formula, space group, functional, result
Ca2AlGe2, C2/m, r²SCAN, unit cell volume (Z = 4) 460.8 Å³; volume per atom 23.04 Å³
BaSrHf2O6, P4/mmm, GGA-PBE, unit cell volume 144.6 Å³; number of formula units Z 1; volume per atom 14.46 Å³
CdCo3Al2, P4/mmm, GGA-PBEsol, unit cell volume (Z = 1) 73.42 Å³
YMnIr, Imma, r²SCAN, unit cell volume (12 atoms) 215.4 Å³